## β-K2Te2
r2SCAN + SOC results
remark: The undoped crystal's own electrons and holes change the coefficient by 10 μV/K or more up to 10¹⁹ per cm³ at 900 K, and the second set's often at heavier doping and lower temperature too. Those values hang on the gap, and on giving electrons and holes the same relaxation time. r2SCAN usually makes a gap too narrow. HSE06 gives these bands a gap of 1.19 eV
intrinsic a-axis conductivity per unit relaxation time (σa/τ) at T = 600 K: 0.0020 ×10¹⁸ per Ω m s
intrinsic a-axis conductivity per unit relaxation time (σa/τ) at T = 900 K: 0.036 ×10¹⁸ per Ω m s
undoped electrical conductivity over relaxation time along the c axis at 600 K: 0.0032 ×10¹⁸ per Ω m s

## CdAlBiTe [R3m]
HSE06 + SOC results
intrinsic a-axis conductivity per unit relaxation time (σa/τ) at T = 300 K: 0.12 ×10¹⁸ per Ω m s
intrinsic a-axis conductivity per unit relaxation time (σa/τ) at T = 600 K: 0.61 ×10¹⁸ per Ω m s
intrinsic a-axis conductivity per unit relaxation time (σa/τ) at T = 900 K: 1.4 ×10¹⁸ per Ω m s
undoped electrical conductivity over relaxation time along the c axis at 300 K: 0.035 ×10¹⁸ per Ω m s
undoped electrical conductivity over relaxation time along the c axis at 600 K: 0.20 ×10¹⁸ per Ω m s
undoped electrical conductivity over relaxation time along the c axis at 900 K: 0.49 ×10¹⁸ per Ω m s

## La3RuI3 [P21/m]
r2SCAN + SOC results
remark: The undoped crystal's own electrons and holes change the coefficient by 10 μV/K or more up to 10²⁰ per cm³ at 300 K, up to 10²⁰ at 600 K and up to 10²¹ at 900 K, and the second set's often at heavier doping and lower temperature too. Those values hang on the overlap, and on giving electrons and holes the same relaxation time. r2SCAN can close a real gap. HSE06 gives these bands a gap of 0.14 eV
undoped electrical conductivity over relaxation time along the third principal axis at 300 K: 1.2 ×10¹⁸ per Ω m s
undoped electrical conductivity over relaxation time along the third principal axis at 600 K: 2.5 ×10¹⁸ per Ω m s
undoped electrical conductivity over relaxation time along the third principal axis at 900 K: 3.3 ×10¹⁸ per Ω m s

## Cu3Ta7O19 [P63/m]
r2SCAN + SOC results
remark: The undoped crystal's own electrons and holes change the coefficient by 10 μV/K or more up to 10¹⁸ per cm³ at 900 K, and the second set's often at heavier doping and lower temperature too. Those values hang on the gap, and on giving electrons and holes the same relaxation time. r2SCAN usually makes a gap too narrow. In the DFT code and without spin-orbit coupling, HSE06 gives these bands a gap of 2.45 eV
electrical conductivity per relaxation time σ/τ of the undoped material at 900 K: 0.0033 ×10¹⁸ per Ω m s

## HoMgIn [P-62m]
r2SCAN + SOC results
remark: The undoped crystal's own electrons and holes change the coefficient by 10 μV/K or more up to 10²⁰ per cm³ at 300 K, up to 10²¹ at 600 K and up to 10²¹ at 900 K, and the second set's often at heavier doping and lower temperature too. Those values, of which some even have their sign reversed, hang on the overlap, and on giving electrons and holes the same relaxation time. r2SCAN can close a real gap. In the DFT code and without spin-orbit coupling, HSE06 gives these bands no gap
intrinsic a-axis conductivity per unit relaxation time (σa/τ) at T = 300 K: 46 ×10¹⁸ per Ω m s
intrinsic a-axis conductivity per unit relaxation time (σa/τ) at T = 600 K: 47 ×10¹⁸ per Ω m s
intrinsic a-axis conductivity per unit relaxation time (σa/τ) at T = 900 K: 50 ×10¹⁸ per Ω m s
undoped electrical conductivity over relaxation time along the c axis at 300 K: 110 ×10¹⁸ per Ω m s
undoped electrical conductivity over relaxation time along the c axis at 600 K: 110 ×10¹⁸ per Ω m s
undoped electrical conductivity over relaxation time along the c axis at 900 K: 110 ×10¹⁸ per Ω m s

## CsCeCuS3 [Cmcm]
r2SCAN + SOC results
remark: The undoped crystal's own electrons and holes change the coefficient by 10 μV/K or more up to 10¹⁸ per cm³ at 600 K and up to 10¹⁹ at 900 K, and the second set's often at heavier doping and lower temperature too. Those values hang on the gap, and on giving electrons and holes the same relaxation time. r2SCAN usually makes a gap too narrow
intrinsic a-axis conductivity per unit relaxation time (σa/τ) at T = 600 K: 0.021 ×10¹⁸ per Ω m s
intrinsic a-axis conductivity per unit relaxation time (σa/τ) at T = 900 K: 0.34 ×10¹⁸ per Ω m s
undoped electrical conductivity over relaxation time along the b axis at 600 K: 0.0045 ×10¹⁸ per Ω m s
undoped electrical conductivity over relaxation time along the b axis at 900 K: 0.046 ×10¹⁸ per Ω m s

## Sr2CaBN3 [P4/mmm]
HSE06 + SOC results
intrinsic a-axis conductivity per unit relaxation time (σa/τ) at T = 900 K: 0.00020 ×10¹⁸ per Ω m s
undoped electrical conductivity over relaxation time along the c axis at 900 K: 0.00023 ×10¹⁸ per Ω m s

## ZrSnS3 [Pnma]
HSE06 + SOC results
intrinsic a-axis conductivity per unit relaxation time (σa/τ) at T = 900 K: 0.00046 ×10¹⁸ per Ω m s
undoped electrical conductivity over relaxation time along the b axis at 900 K: 0.0017 ×10¹⁸ per Ω m s
undoped electrical conductivity over relaxation time along the c axis at 900 K: 0.00031 ×10¹⁸ per Ω m s

## CoGeS [P2_1/c]
r2SCAN + SOC results
remark: The undoped crystal's own electrons and holes change the coefficient by 10 μV/K or more up to 10¹⁸ per cm³ at 300 K, up to 10²⁰ at 600 K and up to 10²⁰ at 900 K, and the second set's often at heavier doping and lower temperature too. Those values hang on the gap, and on giving electrons and holes the same relaxation time. r2SCAN usually makes a gap too narrow. HSE06 gives these bands a gap of 0.39 eV
undoped electrical conductivity over relaxation time along the third principal axis at 300 K: 0.062 ×10¹⁸ per Ω m s
undoped electrical conductivity over relaxation time along the third principal axis at 600 K: 1.5 ×10¹⁸ per Ω m s
undoped electrical conductivity over relaxation time along the third principal axis at 900 K: 5.1 ×10¹⁸ per Ω m s

## Y2MgSe4 [Fd-3m]
r2SCAN + SOC results
electrical conductivity per relaxation time σ/τ of the undoped material at 900 K: 0.00017 ×10¹⁸ per Ω m s

## orthorhombic Ca2Sn
HSE06 + SOC results
intrinsic a-axis conductivity per unit relaxation time (σa/τ) at T = 300 K: 0.0016 ×10¹⁸ per Ω m s
intrinsic a-axis conductivity per unit relaxation time (σa/τ) at T = 600 K: 0.19 ×10¹⁸ per Ω m s
intrinsic a-axis conductivity per unit relaxation time (σa/τ) at T = 900 K: 1.2 ×10¹⁸ per Ω m s
undoped electrical conductivity over relaxation time along the b axis at 300 K: 0.0013 ×10¹⁸ per Ω m s
undoped electrical conductivity over relaxation time along the b axis at 600 K: 0.13 ×10¹⁸ per Ω m s
undoped electrical conductivity over relaxation time along the b axis at 900 K: 0.76 ×10¹⁸ per Ω m s

## LaTe3 [Cmcm]
HSE06 + SOC results
electrical conductivity per relaxation time σ/τ of the undoped material at 300 K: 730 ×10¹⁸ per Ω m s
electrical conductivity per relaxation time σ/τ of the undoped material at 600 K: 730 ×10¹⁸ per Ω m s
electrical conductivity per relaxation time σ/τ of the undoped material at 900 K: 730 ×10¹⁸ per Ω m s

## GaGeS [R-3m]
r2SCAN + SOC results
remark: The undoped crystal's own electrons and holes change the coefficient by 10 μV/K or more up to 10¹⁸ per cm³ at 600 K and up to 10¹⁹ at 900 K, and the second set's often at heavier doping and lower temperature too. Those values, of which some even have their sign reversed, hang on the gap, and on giving electrons and holes the same relaxation time. r2SCAN usually makes a gap too narrow. HSE06 gives these bands a gap of 0.67 eV
electrical conductivity per relaxation time σ/τ of the undoped material at 300 K: 0.0023 ×10¹⁸ per Ω m s
electrical conductivity per relaxation time σ/τ of the undoped material at 600 K: 0.13 ×10¹⁸ per Ω m s
electrical conductivity per relaxation time σ/τ of the undoped material at 900 K: 0.60 ×10¹⁸ per Ω m s

## TeSe2 [P-3m1]
r2SCAN + SOC results
remark: The undoped crystal's own electrons and holes change the coefficient by 10 μV/K or more up to 10¹⁹ per cm³ at 300 K, up to 10²⁰ at 600 K and up to 10²⁰ at 900 K, and the second set's often at heavier doping and lower temperature too. Those values hang on the gap, and on giving electrons and holes the same relaxation time. r2SCAN usually makes a gap too narrow. HSE06 gives these bands a gap of 0.15 eV
intrinsic a-axis conductivity per unit relaxation time (σa/τ) at T = 300 K: 0.42 ×10¹⁸ per Ω m s
intrinsic a-axis conductivity per unit relaxation time (σa/τ) at T = 600 K: 2.1 ×10¹⁸ per Ω m s
intrinsic a-axis conductivity per unit relaxation time (σa/τ) at T = 900 K: 5.4 ×10¹⁸ per Ω m s
undoped electrical conductivity over relaxation time along the c axis at 300 K: 0.38 ×10¹⁸ per Ω m s
undoped electrical conductivity over relaxation time along the c axis at 600 K: 1.3 ×10¹⁸ per Ω m s
undoped electrical conductivity over relaxation time along the c axis at 900 K: 2.6 ×10¹⁸ per Ω m s

## FeB-type HfSi
r2SCAN + SOC results
remark: The undoped crystal's own electrons and holes change the coefficient by 10 μV/K or more up to 10²¹ per cm³ at 300 K, up to 10²¹ at 600 K and up to 10²¹ at 900 K, and the second set's often at heavier doping and lower temperature too. Those values, of which some even have their sign reversed, hang on the overlap, and on giving electrons and holes the same relaxation time. HSE06 gives these bands no gap
undoped electrical conductivity over relaxation time along the c axis at 300 K: 99 ×10¹⁸ per Ω m s
undoped electrical conductivity over relaxation time along the c axis at 600 K: 110 ×10¹⁸ per Ω m s
undoped electrical conductivity over relaxation time along the c axis at 900 K: 120 ×10¹⁸ per Ω m s

## InSe2 [C2/m]
r2SCAN + SOC results
remark: The undoped crystal's own electrons and holes change the coefficient by 10 μV/K or more up to 10¹⁸ per cm³ at 600 K and up to 10¹⁹ at 900 K, and the second set's often at heavier doping and lower temperature too. Those values, of which some even have their sign reversed, hang on the gap, and on giving electrons and holes the same relaxation time. r2SCAN usually makes a gap too narrow. HSE06 gives these bands a gap of 0.87 eV
electrical conductivity per relaxation time σ/τ of the undoped material in its most conductive direction at 300 K: 0.00014 ×10¹⁸ per Ω m s
electrical conductivity per relaxation time σ/τ of the undoped material in its most conductive direction at 600 K: 0.058 ×10¹⁸ per Ω m s
electrical conductivity per relaxation time σ/τ of the undoped material in its most conductive direction at 900 K: 0.57 ×10¹⁸ per Ω m s
undoped electrical conductivity over relaxation time along the second principal axis at 300 K: 9.3e-05 ×10¹⁸ per Ω m s
undoped electrical conductivity over relaxation time along the second principal axis at 600 K: 0.037 ×10¹⁸ per Ω m s
undoped electrical conductivity over relaxation time along the second principal axis at 900 K: 0.32 ×10¹⁸ per Ω m s

## B2CS [I-42d]
r2SCAN + SOC results
intrinsic a-axis conductivity per unit relaxation time (σa/τ) at T = 900 K: 0.00056 ×10¹⁸ per Ω m s
undoped electrical conductivity over relaxation time along the c axis at 900 K: 0.00024 ×10¹⁸ per Ω m s

## Hf2N2Se [P6_3/mmc]
r2SCAN + SOC results
remark: The undoped crystal's own electrons and holes change the coefficient by 10 μV/K or more up to 10¹⁸ per cm³ at 900 K, and the second set's often at heavier doping and lower temperature too. Those values hang on the gap, and on giving electrons and holes the same relaxation time. r2SCAN usually makes a gap too narrow
electrical conductivity per relaxation time σ/τ of the undoped material at 600 K: 0.00063 ×10¹⁸ per Ω m s
electrical conductivity per relaxation time σ/τ of the undoped material at 900 K: 0.023 ×10¹⁸ per Ω m s

## ordered Mg0.5Hg0.5S [Cm]
r2SCAN + SOC results
electrical conductivity per relaxation time σ/τ of the undoped material in its most conductive direction at 900 K: 0.00092 ×10¹⁸ per Ω m s
undoped electrical conductivity over relaxation time along the second principal axis at 900 K: 0.00066 ×10¹⁸ per Ω m s
undoped electrical conductivity over relaxation time along the third principal axis at 900 K: 0.00059 ×10¹⁸ per Ω m s

## AgInGeSe4 [I-4]
r2SCAN + SOC results
intrinsic a-axis conductivity per unit relaxation time (σa/τ) at T = 900 K: 0.0029 ×10¹⁸ per Ω m s
undoped electrical conductivity over relaxation time along the c axis at 900 K: 0.0024 ×10¹⁸ per Ω m s

## GaGeAsS [P3m1]
r2SCAN + SOC results
remark: The undoped crystal's own electrons and holes change the coefficient by 10 μV/K or more up to 10¹⁸ per cm³ at 900 K, and the second set's often at heavier doping and lower temperature too. Those values hang on the gap, and on giving electrons and holes the same relaxation time. r2SCAN usually makes a gap too narrow. HSE06 gives these bands a gap of 1.50 eV
intrinsic a-axis conductivity per unit relaxation time (σa/τ) at T = 600 K: 0.00011 ×10¹⁸ per Ω m s
intrinsic a-axis conductivity per unit relaxation time (σa/τ) at T = 900 K: 0.0085 ×10¹⁸ per Ω m s
undoped electrical conductivity over relaxation time along the c axis at 600 K: 0.00023 ×10¹⁸ per Ω m s
undoped electrical conductivity over relaxation time along the c axis at 900 K: 0.017 ×10¹⁸ per Ω m s

## orthorhombic antiperovskite Ba3SiO
r2SCAN + SOC results
remark: The undoped crystal's own electrons and holes change the coefficient by 10 μV/K or more up to 10¹⁹ per cm³ at 600 K and up to 10²⁰ at 900 K, and the second set's often at heavier doping and lower temperature too. Those values, of which some even have their sign reversed, hang on the gap, and on giving electrons and holes the same relaxation time. r2SCAN usually makes a gap too narrow. HSE06 gives these bands a gap of 0.60 eV
intrinsic a-axis conductivity per unit relaxation time (σa/τ) at T = 300 K: 0.00048 ×10¹⁸ per Ω m s
intrinsic a-axis conductivity per unit relaxation time (σa/τ) at T = 600 K: 0.092 ×10¹⁸ per Ω m s
intrinsic a-axis conductivity per unit relaxation time (σa/τ) at T = 900 K: 0.74 ×10¹⁸ per Ω m s
undoped electrical conductivity over relaxation time along the b axis at 300 K: 0.00090 ×10¹⁸ per Ω m s
undoped electrical conductivity over relaxation time along the b axis at 600 K: 0.14 ×10¹⁸ per Ω m s
undoped electrical conductivity over relaxation time along the b axis at 900 K: 0.90 ×10¹⁸ per Ω m s

## HfZr2Pd4As4 [Pm]
HSE06 + SOC results
electrical conductivity per relaxation time σ/τ of the undoped material at 300 K: 24 ×10¹⁸ per Ω m s
electrical conductivity per relaxation time σ/τ of the undoped material at 600 K: 25 ×10¹⁸ per Ω m s
electrical conductivity per relaxation time σ/τ of the undoped material at 900 K: 28 ×10¹⁸ per Ω m s

## Ca2AgScTe4 [P2/m]
r2SCAN + SOC results
remark: The undoped crystal's own electrons and holes change the coefficient by 10 μV/K or more up to 10¹⁹ per cm³ at 600 K and up to 10²⁰ at 900 K, and the second set's often at heavier doping and lower temperature too. Those values, of which some even have their sign reversed, hang on the gap, and on giving electrons and holes the same relaxation time. r2SCAN usually makes a gap too narrow. HSE06 gives these bands a gap of 0.77 eV
electrical conductivity per relaxation time σ/τ of the undoped material at 300 K: 0.0040 ×10¹⁸ per Ω m s
electrical conductivity per relaxation time σ/τ of the undoped material at 600 K: 0.24 ×10¹⁸ per Ω m s
electrical conductivity per relaxation time σ/τ of the undoped material at 900 K: 1.2 ×10¹⁸ per Ω m s

## Ba3Ta2S8 [P2/m]
HSE06 + SOC results
electrical conductivity per relaxation time σ/τ of the undoped material in its most conductive direction at 900 K: 0.0014 ×10¹⁸ per Ω m s
undoped electrical conductivity over relaxation time along the second principal axis at 900 K: 0.00081 ×10¹⁸ per Ω m s
undoped electrical conductivity over relaxation time along the third principal axis at 900 K: 0.00064 ×10¹⁸ per Ω m s

## lapieite (CuNiSbS3)
r2SCAN + SOC results
remark: The undoped crystal's own electrons and holes change the coefficient by 10 μV/K or more up to 10¹⁹ per cm³ at 600 K and up to 10²⁰ at 900 K, and the second set's often at heavier doping and lower temperature too. Those values hang on the gap, and on giving electrons and holes the same relaxation time. r2SCAN usually makes a gap too narrow
electrical conductivity per relaxation time σ/τ of the undoped material at 300 K: 0.00026 ×10¹⁸ per Ω m s
electrical conductivity per relaxation time σ/τ of the undoped material at 600 K: 0.091 ×10¹⁸ per Ω m s
electrical conductivity per relaxation time σ/τ of the undoped material at 900 K: 0.77 ×10¹⁸ per Ω m s

## ordered Hg0.5Zn0.5Se [Pmn2_1]
r2SCAN + SOC results
remark: The undoped crystal's own electrons and holes change the coefficient by 10 μV/K or more up to 10¹⁹ per cm³ at 600 K and up to 10¹⁹ at 900 K, and the second set's often at heavier doping and lower temperature too. Those values, of which some even have their sign reversed, hang on the gap, and on giving electrons and holes the same relaxation time. r2SCAN usually makes a gap too narrow
intrinsic a-axis conductivity per unit relaxation time (σa/τ) at T = 600 K: 0.17 ×10¹⁸ per Ω m s
intrinsic a-axis conductivity per unit relaxation time (σa/τ) at T = 900 K: 0.77 ×10¹⁸ per Ω m s
undoped electrical conductivity over relaxation time along the b axis at 900 K: 0.65 ×10¹⁸ per Ω m s

## CuSnSeF [P4/nmm]
r2SCAN + SOC results
remark: The undoped crystal's own electrons and holes change the coefficient by 10 μV/K or more up to 10¹⁸ per cm³ at 600 K and up to 10¹⁹ at 900 K, and the second set's often at heavier doping and lower temperature too. Those values, of which some even have their sign reversed, hang on the gap, and on giving electrons and holes the same relaxation time. r2SCAN usually makes a gap too narrow. HSE06 gives these bands a gap of 1.23 eV
intrinsic a-axis conductivity per unit relaxation time (σa/τ) at T = 600 K: 0.015 ×10¹⁸ per Ω m s
intrinsic a-axis conductivity per unit relaxation time (σa/τ) at T = 900 K: 0.32 ×10¹⁸ per Ω m s
undoped electrical conductivity over relaxation time along the c axis at 600 K: 0.0087 ×10¹⁸ per Ω m s
undoped electrical conductivity over relaxation time along the c axis at 900 K: 0.17 ×10¹⁸ per Ω m s

## In2TeSe2 [C2/m]
r2SCAN + SOC results
remark: The undoped crystal's own electrons and holes change the coefficient by 10 μV/K or more up to 10¹⁸ per cm³ at 600 K and up to 10¹⁹ at 900 K, and the second set's often at heavier doping and lower temperature too. Those values, of which some even have their sign reversed, hang on the gap, and on giving electrons and holes the same relaxation time. r2SCAN usually makes a gap too narrow. HSE06 gives these bands a gap of 0.91 eV
electrical conductivity per relaxation time σ/τ of the undoped material at 600 K: 0.013 ×10¹⁸ per Ω m s
electrical conductivity per relaxation time σ/τ of the undoped material at 900 K: 0.19 ×10¹⁸ per Ω m s

## RbZn4P3 [P4/mmm]
r2SCAN + SOC results
remark: The undoped crystal's own electrons and holes change the coefficient by 10 μV/K or more up to 10¹⁹ per cm³ at 600 K and up to 10²⁰ at 900 K, and the second set's often at heavier doping and lower temperature too. Those values, of which some even have their sign reversed, hang on the gap, and on giving electrons and holes the same relaxation time. r2SCAN usually makes a gap too narrow. HSE06 gives these bands a gap of 0.96 eV
electrical conductivity per relaxation time σ/τ of the undoped material at 300 K: 0.00054 ×10¹⁸ per Ω m s
electrical conductivity per relaxation time σ/τ of the undoped material at 600 K: 0.13 ×10¹⁸ per Ω m s
electrical conductivity per relaxation time σ/τ of the undoped material at 900 K: 0.92 ×10¹⁸ per Ω m s

## orthorhombic Sr2Ge [Pnma]
r2SCAN + SOC results
remark: The undoped crystal's own electrons and holes change the coefficient by 10 μV/K or more up to 10¹⁸ per cm³ at 600 K and up to 10¹⁹ at 900 K, and the second set's often at heavier doping and lower temperature too. Those values, of which some even have their sign reversed, hang on the gap, and on giving electrons and holes the same relaxation time. r2SCAN usually makes a gap too narrow
electrical conductivity per relaxation time σ/τ of the undoped material at 600 K: 0.0096 ×10¹⁸ per Ω m s
electrical conductivity per relaxation time σ/τ of the undoped material at 900 K: 0.15 ×10¹⁸ per Ω m s

## CuSiAsS [R3m]
HSE06 + SOC results
intrinsic a-axis conductivity per unit relaxation time (σa/τ) at T = 600 K: 0.00099 ×10¹⁸ per Ω m s
intrinsic a-axis conductivity per unit relaxation time (σa/τ) at T = 900 K: 0.046 ×10¹⁸ per Ω m s
undoped electrical conductivity over relaxation time along the c axis at 600 K: 0.00034 ×10¹⁸ per Ω m s
undoped electrical conductivity over relaxation time along the c axis at 900 K: 0.014 ×10¹⁸ per Ω m s